[r2SCAN+rVV10] orthorhombic KAuO2 (010) on top of orthorhombic Sr3As4 (110): work of separation = 0.58 J/m², shortest distance across = 2.57 Å, interface dipole = -2.19 eV
[r2SCAN+rVV10] Pt(001) on SnO(001) (litharge structure) (remark: this method failed its lab check): work of separation = 2.59 J/m², work of adhesion (at most twice the metal's surface energy) = 2.59 J/m², contact angle = 88 degrees
[r2SCAN+rVV10] cubic HfO2 (110) on top of rhombohedral ZnSnF6 (01-12): work of separation = 1.28 J/m², shortest distance across = 1.86 Å, interface dipole = -2.38 eV
[r2SCAN+rVV10] cubic VN (100) on top of hexagonal WB2 (10-12): work of separation = 2.87 J/m², shortest distance across = 1.95 Å, contact potential = -1.16 eV
[r2SCAN+rVV10] cubic BaTe (100) on top of rhombohedral ScAlCO (01-12): work of separation = 0.59 J/m², shortest distance across = 2.68 Å, interface dipole = -0.42 eV
[r2SCAN+rVV10] C15 YRh2 (100) on top of pyrochlore Bi2Ru2O7 (100): work of separation = 4.21 J/m², shortest distance across = 2.12 Å, contact potential = -1.78 eV
[r2SCAN+rVV10] cubic PdCu3 (110) on top of cubic CdS (110) (remark: this method failed a lab check: work of separation): work of separation = 1.53 J/m²
[r2SCAN+rVV10] RuO2 (110) with an Al (001) overlayer (remark: this method failed its lab check): work of separation = 3.48 J/m², work of adhesion (at most twice the metal's surface energy) = 2.39 J/m², contact angle = 0 degrees
[r2SCAN+rVV10] PbFCl-type LaSF (001) on top of tetragonal BaSrTi2O6 (110) [perovskite (100)]: work of separation = 0.960 J/m², shortest distance across = 2.57 Å, interface dipole = -0.304 eV
[r2SCAN+rVV10] F-43m BeSe(110) on P42/nmc ZrO2(100): work of separation = 1.63 J/m², shortest distance across = 1.60 Å, interface dipole = 2.40 eV
[r2SCAN+rVV10] I4/mcm AgAuF4(110) on Cmc21 ZrGeTe4(010): work of separation = 0.440 J/m², shortest distance across = 2.69 Å, interface dipole = 0.591 eV
[r2SCAN+rVV10] Fm-3m PbS(100) on I4/mmm Ca4Bi2O(001): work of separation = 0.614 J/m², shortest distance across = 2.85 Å, interface dipole = 0.0169 eV
[r2SCAN+rVV10] hexagonal Hf2S (0001) on top of hexagonal WSe2 (0001) (remark: this method failed a lab check: work of separation): work of separation = 1.81 J/m²
[r2SCAN+rVV10] Pm-3m LuMg(100) on Pm-3m ThRh3(100): work of separation = 5.13 J/m², shortest distance across = 2.51 Å, contact potential = -1.67 eV
[r2SCAN+rVV10] monoclinic Y2MoO6 (010) on top of cubic Cu3NbS4 (110): work of separation = 0.856 J/m², shortest distance across = 1.86 Å, interface dipole = -1.01 eV
[r2SCAN+rVV10] Hf-terminated SrHfO3 (101) with a Rh (111) overlayer (remark: this method failed a lab check: a work of adhesion's change between two substrates): work of separation = 1.67 J/m², work of adhesion (at most twice the metal's surface energy) = 1.67 J/m², contact angle = 112 degrees